DFT-r2SCAN predicts that CuAu-type LiBi (NM calculation) has a formation enthalpy of -0.41 eV atom⁻¹. optB86b-vdW predicts that AuPS4 in I-4 has a magnetization M of 0.00 Bohr magnetons per atom. r²SCAN+rVV10 gives AgFeSe2 in Pmc2_1 a DOS effective mass of electrons mde of 6.24 m₀, an effective electron mass mn* in the direction of lowest mass of 1.41 m₀, a maximum directional electron effective mass of 15.84 m₀, an energy separation to the next conduction band at the CBM of 0.00 eV, a hole DOS mass of 0.98 m₀ and a lowest hole effective mass in any crystal direction of 0.59 m₀. DFT-HSE06 predicts that Ba4HgZnAs4 in I222 has a theoretical Eg (direct) of 1.17 eV. PET-OMat-S (machine-learned potential) predicts that NbNiCuAl in P4mm has a lowest zone-center optical phonon frequency (negative if imaginary) of 149.1 cm⁻¹. DFT-r2SCAN gives KY(SO4)2 in C2 a formation enthalpy of -2.26 eV atom⁻¹. DFT-r2SCAN gives SrPbTi2O6 in Pmc21 (remark: without LO-TO splitting) a highest-frequency Γ mode without LO–TO splitting of 827 cm⁻¹. DFT-r2SCAN gives Rb3CrS4 in Cmc2_1 a ρ of 2.91 g/cm^3 and an E_coh of 3.31 eV atom⁻¹. AM05 gives Al4AsP3 in P-4m2 a theoretical direct band gap of 1.407 eV. PBE+D3(BJ) gives a two-dimensional crystal of epsilon-InSe in P-6m2 (2-layer-thick film) a cleavage energy of 0.31 J/m². r²SCAN+rVV10 gives Hf(TeO3)F2 in P-1 a magnetization M of 0.00 Bohr magnetons per atom. DFT-r2SCAN gives Eu2PtN2 in I4/mmm a max. atomic moment of 6.28 μB, a net magnetization of 1.71 T, an absolute spin polarisation at the Fermi level of 98 % and a magnetic energy difference ΔE = E_other − EFM (lowest-energy other order) of 21 meV per magnetic atom. DFT-PBE gives TbMg8 in P-3m1 (NM calculation) a shear modulus of 11 GPa and a Young's modulus (Y) of 29 GPa. PBEsol+DMFT at 600 K, paramagnetic gives VO in R-3 (double counting: following, kelvin: 600) a gap in the paramagnetic DMFT spectral function of 0.0 eV, an effective mass enhancement from dynamical mean-field theory of 3.7, a Sommerfeld parameter γ per f.u. in dynamical mean-field theory (DMFT) of 13.4 mJ/(mol K²), a maximum persistent local magnetic moment along one axis in the paramagnetic state (DMFT) of 1.4 μB and a maximum DMFT instantaneous local moment √⟨m_z²⟩ of 2.17 μB. DFT (LDA) gives VCo5Pt2 in Amm2 (compare: mixture) a V0 (LDA) of 11.43 Å3/atom, an E_f (LDA) of -0.201 eV atom⁻¹ and a largest magnetic moment on any atom from DFT-LDA of 1.64 μB. r²SCAN+rVV10 predicts that Cs2LiScBr6 in P-3m1 has a formation enthalpy of -2.03 eV atom⁻¹.